r2SCAN run on Sc6Co2In (Immm) finished: magnetic moment = 0.12 μB/formula unit
r2SCAN run on monoclinic Co₂H₁₂Mg₃Mn₂ (Pm, monoclinic) (remark: the magnetic order is undecided) finished: magnetic moment per formula unit = 9.20 μB
r2SCAN run on triclinic C₁₆Nb₈ScTi₇ (P-1, triclinic) finished: net moment = 0.00 μB/formula unit
PBEsol run on monoclinic Ba(OH)₂·H₂O (Pm, monoclinic) finished: magnetic moment = 0.00 μB per formula unit
r2SCAN+rVV10 run on tetragonal AsB₂P (I-42d, tetragonal) finished: net magnetic moment = 0.00 μB/formula unit
r2SCAN run on hexagonal CaCo₂ (P6₃/mmc, hexagonal) finished: total spin moment = 2.8 μB/formula unit
r2SCAN run on Ca3InP3 (Pnma) finished: magnetic moment per formula unit = 0.00 μB
r2SCAN run on tetragonal F₅MnNa₂Rb (P4/mbm, tetragonal) (remark: another spin order may be lower) finished: total magnetic moment = 5.00 μB/formula unit
r2SCAN run on Mg3(BO3)2 (Pnnm) finished: total spin moment per formula unit = 0.00 μB
PBEsol run on α″-Fe₈N finished: total spin moment = 18.22 μB/formula unit
PBE run on Co3Au3Sn2 (P-6m2) (remark: another spin order may be lower) finished: magnetic moment = 3.31 μB per formula unit
vdW-DF2 run on orthorhombic Ag₂GeNiO₄ (Pmm2, orthorhombic) (remark: another spin order may be lower) finished: magnetic moment = 0.98 μB per formula unit
LDA run on VPtGa (P-62m) finished: net magnetic moment = 0.00 μB per formula unit
HSE06 run on orthorhombic Cs₂O₃Ti (Cmcm, orthorhombic) finished: total magnetic moment = 0.00 μB/formula unit
r2SCAN run on Pb2WO5 (Cc) finished: magnetic moment = 0.00 μB/formula unit
RPBE run on tetragonal CoNiPd₂ (P4/mmm, tetragonal) finished: magnetic moment per formula unit = 3.42 μB